First-principles data

Q: What does PBEsol give for LuFeC2 (Amm2)?
A: The heat of formation is -0.33 eV per atom.

Q: What does r2SCAN give for B2CaNRh2 (I4/mmm)?
A: The magnitude of CQ(N) is 0.043 MHz and the highest N NQR frequency is 0.032 MHz.

Task: estimate the r2SCAN shifted to the HSE06 gap with spin–orbit coupling result for BiKTe2 (R-3m).
Answer: calculated absorption onset relative to the band gap 0.15 eV, direct absorption onset at α = 10 μm⁻¹ 1.29 eV, linear absorption coefficient (direct transitions, 589 nm) 27 per μm and η_max of an ideal 0.5 μm thick solar cell (direct transitions only) 25.7 %

Q: What does r2SCAN+rVV10 give for Br8Ge3Pb (R-3m)?
A: The n(Br 4p) per atom summed over filled states is 5.3 and the mean energy of the filled bromine 4p states measured from the valence band edge is -2.16 eV.

Task: estimate the HSE06+D3 result for Al4Ga4S4SeTe3 (P3m1) (uniaxial strain ε = -4.5% along [11-20]) (remark: doubtful).
Answer: directional harmonic mean hole mass ⟨1/mh*⟩⁻¹ 0.273 m0

Task: estimate the r2SCAN+rVV10 shifted to the HSE06 gap result for Dy2NdTe6Tl3 (C2/m) (remark: 4f levels left out).
Answer: calculated absorption onset relative to the band gap 1.31 eV, direct absorption onset at α = 10 μm⁻¹ 2.76 eV, linear absorption coefficient (direct transitions, 589 nm) 0.13 per μm and η_max of an ideal 0.5 μm thick solar cell (direct transitions only) 5.9 %

Q: What does r2SCAN+rVV10 give for Pr2H2I3Br (P3m1) (remark: 4f levels left out)?
A: The hull distance is 3 meV atom⁻¹, the mass density is 5.54 g/cm3 and the formation energy with SOC is -1.506 eV per atom.

Task: estimate the r2SCAN+rVV10 result for MnS3Sn2 (Pnma).
Answer: largest sphere-integrated spin magnetic moment 4.07 μ_B and energy difference E_non-AM − EAM between the most stable non-altermagnetic and altermagnetic orders -61 meV per magnetic atom

Task: estimate the PBEsol result for BiIn4Sb3 (P-43m) (+3% (001) biaxial strain).
Answer: lowest zone-center optical phonon frequency (negative if imaginary) 30.49 cm⁻¹

Task: estimate the r2SCAN+U result for FeO6TaZr (P4_2nm).
Answer: closest Ta–O contact distance 1.97 Å, closest Fe–O contact distance 2.03 Å and closest Zr–O contact distance 2.08 Å

Q: What does r2SCAN with HSE06 band edges give for a Li self-interstitial in LiZn(CO3)(OH) (Pmn2_1) (remark: further charges may be stable)?
A: The unpaired electron count at charge +1 is 0.00 and the unpaired electron count at charge 0 is 1.

Task: estimate the r2SCAN+rVV10 result for RbPuTe2 (R-3m).
Answer: absolute local spin moment on Pu including SOC 4.79 μ_B and total spin magnetization with SOC 4.86 μB per formula unit

Task: estimate the r2SCAN result for Cu3Y2Zn2 (C2/m).
Answer: mean Bader charge on yttrium atoms 1.60 e, mean Bader charge on copper atoms -0.63 e and mean Bader charge on zinc atoms -0.65 e

Q: What does r2SCAN give for Cr3V5 (P4/mmm)?
A: The heat of formation is 0.02 eV per atom.

Q: What does r2SCAN give for Mg8Pd2Pt (Immm)?
A: The calculated band gap is 0.00 eV.

Q: What does PBEsol0 give for CdMg3O4 (R-3m)?
A: The calculated band gap is 4.59 eV.

Task: estimate the HSE06 result for Ba2O3Sc (Immm) (+1.5% axial strain along [001] at fixed cross-section) (remark: without LO-TO splitting).
Answer: top zone-centre optical mode 446 cm⁻¹

Task: estimate the r2SCAN result for CrIr2Ni (I4/mmm).
Answer: chromium electric field gradient (Vzz) -3.70 ×10²¹ V/m², (Vxx − Vyy)/Vzz at the Cr site 0.00, magnitude of CQ(Cr) 13.4 MHz, highest Cr NQR frequency 6.72 MHz, nickel electric field gradient (Vzz) -2.96 ×10²¹ V/m² and (Vxx − Vyy)/Vzz at the Ni site 0.00

Task: estimate the LDA (VWN) result for BaLa2Au (P4mm).
Answer: calculated band gap 0.00 eV

Task: estimate the r2SCAN result for amorphous SiYOxNy (Si:Y = 71:29, O:N = 61:39) (remark: a learned potential made the glass).
Answer: εs 10.023

Q: What does r2SCAN+rVV10 give for P63/mmc BN(0001) on P-4m2 InGaSb2(100) [zincblende (110)]?
A: The work of separation is 0.232 J m⁻², the d_min (film–substrate) is 3.68 Å and the interface dipole potential step ΔV is -0.180 eV.

Q: What does optB88-vdW give for InMgRhTi (F-43m)?
A: The calculated Eg^dir is 1.093 eV.

Task: estimate the r2SCAN result for BrCl5Cs2Li4 (I-42m).
Answer: V/N 26.1 Å³ per atom

Task: estimate the HSE06 result for Na2O (P42/mnm).
Answer: calculated band gap 2.43 eV

Q: What does r2SCAN give for AlMn3Pt4 (I4/mmm)?
A: The aluminum electric field gradient (Vzz) is 0.22 ×10²¹ V/m², the (Vxx − Vyy)/Vzz at the Al site is 0.16, the magnitude of CQ(Al) is 0.795 MHz and the highest Al NQR frequency is 0.237 MHz.

Task: estimate the TM result for Hf substituting for Cd in zinc-blende CdTe (F-43m) (1 in 16) (remark: doubtful: the moment doesn't fit the electron count, so bands are partly filled on this k-mesh).
Answer: cell spin magnetic moment 1.749 μ_B and largest on-site spin moment 0.861 μ_B

Task: estimate the r2SCAN result for C4Hf2ScTa (P2/m).
Answer: elastic modulus c44 194 GPa, elastic modulus c55 198 GPa, elastic modulus c66 192 GPa, elastic modulus c15 -15.4 GPa, elastic modulus c25 12.0 GPa and elastic modulus c35 -2.8 GPa

Q: What does r2SCAN+rVV10 with HSE06 band edges give for an interstitial H atom in Rb2S4SrTh (P2/m) (growth conditions giving the lowest defect formation energy)?
A: The midgap formation energy is 1.18 eV.

Task: estimate the r2SCAN+rVV10 result for CrMo2S4Se2 (R3m).
Answer: average phonon frequency ⟨ω⟩ 260 cm⁻¹, first-moment Debye temperature 500 K, largest frequency gap in the phonon band structure 45 cm⁻¹, vibrational energy at 0 K 48.4 meV atom⁻¹ and constant-volume specific heat (Cv, 298 K) 0.366 kJ/(kg K)

Q: What does PBEsol give for HgCd4SeTe4 (R3m) (+0.75% biaxial strain in the (0001) plane)?
A: The lowest zone-center optical phonon frequency (negative if imaginary) is 18.31 cm⁻¹.

Q: What does r2SCAN give for FeSiZr (P4/nmm)?
A: The μ_Zr is -0.05 μ_B and the μ_Fe is 2.58 μ_B.

Task: estimate the r2SCAN result for As4SiS8 (F-43m).
Answer: lowest zone-center optical phonon frequency (negative if imaginary) 44.78 cm⁻¹, average ε∞ 10.01, directionally averaged long-wavelength refractive index 3.163 and linear birefringence (e-ray index minus o-ray index) 0.000